Computed values

## tetragonal Mg5In4Al [P4/mmm, #123]
r²SCAN results
V/N: 22 A^3/atom

## monoclinic BaMg9Ga3 [C2/m, #12]
r²SCAN results
stiffness matrix element C11: 74.3 GPa
stiffness matrix element C12: 23.6 GPa
stiffness matrix element C13: 23.0 GPa
stiffness matrix element C22: 77.6 GPa
stiffness matrix element C23: 22.9 GPa
stiffness matrix element C33: 82.4 GPa

## monoclinic KLi2RhF6 [C2/c, #15]
r²SCAN results
electron DOS mass mde: 5.2 m_0
effective density of states for electrons at room temperature: 3e+20 cm⁻³
energy of the next conduction band above the lowest one: 0.00 eV
m*_DOS,h: 33 m_0
hole effective density of states (Nv) at room temperature: 4.8e+21 cm⁻³
energy offset between the first and second valence bands: 0.00 eV

## Fm-3m HfO2(110) on P3221 SiO2(10-10)
r2SCAN+rVV10 results
d_min (film–substrate): 1.61 angstrom

## orthorhombic Ca2In2O5 [Pnma, #62]
r²SCAN results
average Bader volume per Ca atom: 12.0 Å^3
average Bader volume per In atom: 13.4 Å^3
average Bader volume per O atom: 15.4 Å^3

## orthorhombic In2Ga2AlSb5 [C2221, #20], -0.5% isotropic strain within the (001) plane
SCAN0 results
calculated lowest direct band-gap energy E_dir: 1.196 eV

## nickel(111)/nickel oxide (100) interface
r2SCAN+rVV10 results
remark: this method failed a lab check: work of separation
ideal work of separation (W_sep): 2.02 J m-2

## Al4C2SeS [I-4]
r²SCAN results
phonon cutoff frequency: 838 cm^-1
highest long-wavelength LO phonon frequency ωLO: 838 cm^-1
average phonon frequency: 382 cm^-1
Debye temperature ΘD based on the mean phonon frequency ⟨ω⟩: 734 K
maximum phonon gap width Δω_max: 136 cm^-1
zero-point energy: 71.1 meV atom⁻¹